Computed values

## Ti2SbSe6 (C2/m)
r²SCAN+rVV10 results
states at the Fermi level: 0.24 per eV per atom

## Mg3Pd2AuGa3 (P-62m)
r2SCAN results
plasma frequency: 5.36 eV
rms Fermi velocity: 8.08 ×10⁵ m/s
resistivity times mean free path: 15.6 ×10⁻¹⁶ Ω m²
lowest plasma frequency: 4.59 eV
highest plasma frequency: 5.70 eV
resistivity times mean free path along best axis: 14.8 ×10⁻¹⁶ Ω m²

## YSi3N5 (P2_12_12_1)
r2SCAN results
rms displacement at 298 K (N, a): 0.072 Å
rms displacement at 298 K (N, b): 0.073 Å
rms displacement at 298 K (N, c): 0.075 Å

## ordered BeGe0.5Si0.5N2 (I-4), Zn substituting for Si (Zn_Si)
r²SCAN, against HSE06's band edges results
defect's donor level, below the conduction-band bottom: 4.67 eV
defect's deepest level, from the nearer band edge: 2.11 eV

## hexagonal Zr5Si3(10-10) on a cubic HoTl(100) substrate
r²SCAN+rVV10 results
work of separation: 3.09 J/m²
shortest distance across: 2.91 Å
contact potential: 0.40 eV

## Tl2Hg2ZnS4 (Ibam)
r²SCAN+rVV10 results
density: 7.54 g/cm³
energy above competing phases: 28 meV/atom
cohesive energy: 2.68 eV/atom

## C11H8IN3O (P-1)
r²SCAN+rVV10 results
elastic constant (C44): 7.4 GPa
elastic constant (C55): 11.8 GPa
elastic constant (C66): 3.4 GPa
elastic constant (C14): -1.5 GPa
elastic constant (C15): 0.4 GPa
elastic constant (C16): -2.1 GPa

## Ba6SbI3Br2 (C2/m)
r²SCAN+rVV10 results
theoretical band gap: 0.00 eV

## Ni2IrPdSi2 (P4mm), 193Ir Mössbauer spectrum
r2SCAN results
isomer shift against Ir metal (Ir): -1.39 mm/s

## scheelite hafnium germanate
r²SCAN, quasi-harmonic to first order results
mean linear thermal expansion at 300 K by r2SCAN: 4.7 10⁻⁶/K
mean linear thermal expansion from 300 to 1000 K by r2SCAN: 6.0 10⁻⁶/K
mean Grüneisen parameter at 300 K by r2SCAN: 1.13
thermal pressure coefficient at 300 K by r2SCAN: 3.24 MPa/K

## BaPd5Si2 (Immm)
r2SCAN results
elastic constant (C44): 24.8 GPa
elastic constant (C55): 53.7 GPa
elastic constant (C66): 46.0 GPa

## CaRhO3 (Cmcm)
r2SCAN results
mean surface energy of the equilibrium shape: 1.30 J/m²
share of the equilibrium shape on its main form of face: 44 %
flatness of the equilibrium shape: 1.12
elongation of the equilibrium shape: 1.12
sphericity of the equilibrium shape: 0.88
formation energy of a 5 nm particle: -1.796 eV per atom